monoclinic V₃Se₄ [C2/m] / r2SCAN / cell volume V (Z = 2): 271.5 Å³